{"compound": "orthorhombic Mo5 Pt3", "space_group": "Cmmm, #65", "method": "r2SCAN meta-GGA", "ρλ along the worst axis [×10⁻¹⁶ Ω m²]": 13.9}
{"compound": "tetragonal Al2 Cu2 Pt2 Sc1 Ti1", "space_group": "P-4m2, #115", "method": "r2SCAN meta-GGA", "ρλ along the worst axis [×10⁻¹⁶ Ω m²]": 16.9}
{"compound": "tetragonal Ca1 Ge2 Mn2", "space_group": "I4/mmm, #139", "method": "r2SCAN meta-GGA", "ρλ along the worst axis [×10⁻¹⁶ Ω m²]": 73.2}
{"compound": "tetragonal In5 Pa1 Rh1", "space_group": "P4/mmm, #123", "method": "r2SCAN meta-GGA", "ρλ along the worst axis [×10⁻¹⁶ Ω m²]": 41.9}
{"compound": "orthorhombic Co2 Ga1 Sc1 Y1", "space_group": "Imm2, #44", "method": "r2SCAN meta-GGA", "ρλ along the worst axis [×10⁻¹⁶ Ω m²]": 36.6}
{"compound": "tetragonal Ga8 Ni1 Y2", "space_group": "P4/mmm, #123", "method": "r2SCAN meta-GGA", "ρλ along the worst axis [×10⁻¹⁶ Ω m²]": 24.3}
{"compound": "SrMg2Pt2", "space_group": "I4/mmm", "method": "r2SCAN meta-GGA", "ρλ along the worst axis [×10⁻¹⁶ Ω m²]": 22.6}
{"compound": "ScCoPt2", "space_group": "P4/mmm", "method": "r2SCAN meta-GGA", "ρλ along the worst axis [×10⁻¹⁶ Ω m²]": 18.3}
{"compound": "rhombohedral In1 Sn1 Te2", "space_group": "R-3m, #166", "method": "r²SCAN+rVV10", "ρλ along the worst axis [×10⁻¹⁶ Ω m²]": 19.8}
{"compound": "orthorhombic Pd2 Si1 Ti1", "space_group": "Cmcm, #63", "method": "r2SCAN meta-GGA", "ρλ along the worst axis [×10⁻¹⁶ Ω m²]": 17.5}
{"compound": "BaCaNi", "space_group": "C2/m", "method": "r²SCAN+rVV10", "ρλ along the worst axis [×10⁻¹⁶ Ω m²]": 35.5, "spin polarization P of the electric current [%]": -3}
{"compound": "FeCoPd4", "space_group": "P4/mmm", "method": "r2SCAN meta-GGA", "ρλ along the worst axis [×10⁻¹⁶ Ω m²]": 15.4, "spin polarization P of the electric current [%]": 36}
{"compound": "Ti2AgZn3", "space_group": "P4/mmm", "method": "r2SCAN meta-GGA", "ρλ along the worst axis [×10⁻¹⁶ Ω m²]": 26.3}
{"compound": "rhombohedral La8 N1 P3 Te4", "space_group": "R-3m, #166", "method": "r²SCAN+rVV10", "ρλ along the worst axis [×10⁻¹⁶ Ω m²]": 72.2}
{"compound": "orthorhombic Ag1 Sn1 Y2", "space_group": "Amm2, #38", "method": "r2SCAN meta-GGA", "ρλ along the worst axis [×10⁻¹⁶ Ω m²]": 45.7}
{"compound": "rhombohedral In1 N1 Zr3", "space_group": "R-3c, #167", "method": "r2SCAN meta-GGA", "ρλ along the worst axis [×10⁻¹⁶ Ω m²]": 35.0}
{"compound": "LaY2Ru2", "space_group": "P4/mbm", "method": "r2SCAN meta-GGA", "ρλ along the worst axis [×10⁻¹⁶ Ω m²]": 30.1}
{"compound": "orthorhombic La5 S4 Sb1", "space_group": "Immm, #71", "method": "r²SCAN+rVV10", "ρλ along the worst axis [×10⁻¹⁶ Ω m²]": 24.7}
{"compound": "tetragonal Ag1 B2 Mg2 Rh5", "space_group": "P4/mbm, #127", "method": "r2SCAN meta-GGA", "ρλ along the worst axis [×10⁻¹⁶ Ω m²]": 36.9}
{"compound": "tetragonal Ba2 Ge4 Pd1 Pt3", "space_group": "P-4m2, #115", "method": "r2SCAN meta-GGA", "ρλ along the worst axis [×10⁻¹⁶ Ω m²]": 50.9}
{"compound": "La6ZnGa5", "space_group": "Immm", "method": "r2SCAN meta-GGA", "ρλ along the worst axis [×10⁻¹⁶ Ω m²]": 25.5}
{"compound": "monoclinic In3 Ti7", "space_group": "C2/m, #12", "method": "r2SCAN meta-GGA", "ρλ along the worst axis [×10⁻¹⁶ Ω m²]": 47.2}
{"compound": "orthorhombic Ba2 Rh1 Zn3", "space_group": "Fmmm, #69", "method": "r2SCAN meta-GGA", "ρλ along the worst axis [×10⁻¹⁶ Ω m²]": 27.7}
{"compound": "La4AlSnO", "space_group": "Cmcm", "method": "r2SCAN meta-GGA", "ρλ along the worst axis [×10⁻¹⁶ Ω m²]": 36.5, "spin polarization P of the electric current [%]": 6}
{"compound": "monoclinic B1 Ca2 Ir2 Si2", "space_group": "C2/m, #12", "method": "r2SCAN meta-GGA", "ρλ along the worst axis [×10⁻¹⁶ Ω m²]": 57.8}
{"compound": "orthorhombic In3 Zr5", "space_group": "Cmmm, #65", "method": "r2SCAN meta-GGA", "ρλ along the worst axis [×10⁻¹⁶ Ω m²]": 22.8}
{"compound": "monoclinic Ga2 Ta1 V2", "space_group": "C2/m, #12", "method": "r2SCAN meta-GGA", "ρλ along the worst axis [×10⁻¹⁶ Ω m²]": 24.8}
{"compound": "monoclinic C3 N2 Zr8", "space_group": "C2/m, #12", "method": "r2SCAN meta-GGA", "ρλ along the worst axis [×10⁻¹⁶ Ω m²]": 43.6}
{"compound": "hexagonal C2 S1 Sn1 V4", "space_group": "P-6m2, #187", "method": "r2SCAN meta-GGA", "ρλ along the worst axis [×10⁻¹⁶ Ω m²]": 92.5}
{"compound": "tetragonal In1 Sn4 V1", "space_group": "P4/mcc, #124", "method": "r2SCAN meta-GGA", "ρλ along the worst axis [×10⁻¹⁶ Ω m²]": 30.2}
{"compound": "Ti2PtAgAl2", "space_group": "P-6m2", "method": "r2SCAN meta-GGA", "ρλ along the worst axis [×10⁻¹⁶ Ω m²]": 22.7, "spin polarization P of the electric current [%]": -42}
{"compound": "LaMgPd", "space_group": "P-62m", "method": "r2SCAN meta-GGA", "ρλ along the worst axis [×10⁻¹⁶ Ω m²]": 25.1}